DFT results

We ran r2SCAN+U on Mn2(SO4)(OH)2 [C2/c, no. 15] and found that its mean phonon frequency ⟨ω⟩ for Mn atoms is 180 1/cm, its mean phonon frequency ⟨ω⟩ for H atoms is 1693 1/cm, its mean phonon frequency ⟨ω⟩ for S atoms is 678 1/cm and its mean phonon frequency ⟨ω⟩ for O atoms is 473 1/cm.
When YMgCuP2 [P3m1, no. 156] is calculated with r²SCAN, the mean phonon frequency ⟨ω⟩ for Y atoms is 146 1/cm, the mean phonon frequency ⟨ω⟩ for Mg atoms is 265 1/cm, the mean phonon frequency ⟨ω⟩ for Cu atoms is 108 1/cm and the mean phonon frequency ⟨ω⟩ for P atoms is 269 1/cm.
We ran r2SCAN+rVV10 on BSF [P21/m, no. 11] and found that its mean phonon frequency ⟨ω⟩ for B atoms is 684 1/cm, its mean phonon frequency ⟨ω⟩ for S atoms is 312 1/cm and its mean phonon frequency ⟨ω⟩ for F atoms is 340 1/cm.
We ran r2SCAN+U on CuMnO3 [P-1, no. 2] and found that its mean phonon frequency ⟨ω⟩ for Cu atoms is 199 1/cm, its mean phonon frequency ⟨ω⟩ for Mn atoms is 335 1/cm and its mean phonon frequency ⟨ω⟩ for O atoms is 470 1/cm.